First-principles data

ordered MgSnAs₁.₅P₀.₅ [C2], holes / HSE06 with spin–orbit coupling / Seebeck coefficient S at T = 600 K and doping concentration 1e+18 cm⁻³: 586 μV/K / Seebeck coefficient S at T = 600 K and doping concentration 1e+19 cm⁻³: 391 μV/K / Seebeck coefficient S at T = 600 K and doping concentration 1e+20 cm⁻³: 216 μV/K / Seebeck coefficient S at T = 600 K and doping concentration 1e+21 cm⁻³: 93 μV/K
TiTaN [Pnma] / DFT-r2SCAN / elastic constant C44: 109 GPa / elastic constant C55: 103 GPa / elastic constant C66: 131 GPa